{"formula": "YLa2Al2", "sg": "Cmmm", "xc": "DFT (PBEsol)", "B_0 [GPa]": 42}
{"formula": "Lu4FeCo3C4", "sg": "P42/mmc", "xc": "DFT (r2SCAN)", "B_0 [GPa]": 142}
{"formula": "tetragonal AgMg2AlSe4", "sg": "I-42m, #121", "xc": "r2SCAN+rVV10", "B_0 [GPa]": 56}
{"formula": "CaCuP", "sg": "P63/mmc", "xc": "DFT (PBEsol)", "B_0 [GPa]": 81}
{"formula": "tetragonal CaPd7Ge2", "sg": "I4/mmm, #139", "xc": "DFT (r2SCAN)", "B_0 [GPa]": 133}
{"formula": "triclinic Mn2V3Sb(PO4)6", "sg": "P1, #1", "xc": "r2SCAN+U", "B_0 [GPa]": 141}
{"formula": "Be4CdS5", "sg": "P3m1", "xc": "SevenNet-0 (machine-learned potential)", "B_0 [GPa]": 76}
{"formula": "NbC", "sg": "P-6m2", "xc": "DFT (PBEsol)", "B_0 [GPa]": 287, "observed": "NbC (Fm-3m): bulk modulus 307 GPa (initial value from lattice parameter compression, shock-based marker pressure scale, high-pressure X-ray diffraction)"}
{"formula": "tetragonal LaRu2Ga2B", "sg": "P4/mmm, #123", "xc": "DFT (r2SCAN)", "B_0 [GPa]": 146}
{"formula": "ErPdGa", "sg": "Pnma", "xc": "DFT (r2SCAN)", "B_0 [GPa]": 109}
{"formula": "Ti4SiPN2", "sg": "P-6m2", "xc": "DFT (r2SCAN)", "B_0 [GPa]": 194}
{"formula": "cubic Cs2SrMgBr6", "sg": "Fm-3m, #225", "xc": "DFT (PBEsol)", "B_0 [GPa]": 23}